Simulation summary

compound; symmetry; case; theory; remark; result
ordered Mg0.5Cd0.5Se0.5S0.5; I41md, #109; -; DFT-r2SCAN; -; energy of formation -1.11 eV per atom
Ru2Nb2La; I4/mmm, #139; -; DFT-r2SCAN; -; states at the Fermi level 0.77 per eV per atom
CuRb2Cl4; Cmce, #64; -; r²SCAN+U+rVV10; -; calculated band gap 1.18 eV
GaAgBa2; R3m, #160; -; SevenNet-l3i5 (machine-learned potential); -; lowest optical phonon at the zone centre (negative if imaginary) 15.45 cm⁻¹
GaIrRhZr; I-4m2, #119; -; DFT-r2SCAN; -; volume 15.7 Å³ per atom
AuPdTiHf; P4mm, #99; -; DFT-r2SCAN; -; "interband ε2 (3 eV) 16; interband ε2 (5 eV) 7.4"
Y2TaC2; P-3m1; -; r²SCAN+D4; -; bulk modulus 114 GPa
a-Al–N (50 at.% Al and 50 at.% N); -; B interstitial, site-averaged, E_F at the VBM, referenced to α-rhombohedral B; DFT-r2SCAN; "the same calculation in HSE06 failed its lab check in oxides; a learned potential made the glass"; "formation energy (charge +3) -2.02 eV; formation energy (charge +2) -0.60 eV; formation energy (charge +1) 0.56 eV"